Computed values

| Crystal | Space group | Functional | ħω_p (intraband, unscreened) [eV] | Lowest unscreened intraband plasma energy over electric-field directions [eV] | Lowest-energy plasmon [eV] | Fraction of incident sunlight absorbed by an opaque specimen [%] | VLT (10 nm film) [%] | Spectral width of the indefinite-permittivity range [eV] |
|---|---|---|---|---|---|---|---|---|
| HfTiN | Pmn2<sub>1</sub> | DFT-r2SCAN | 3.70 | 2.92 | 15.06 | 48 | 26 | 0.00 |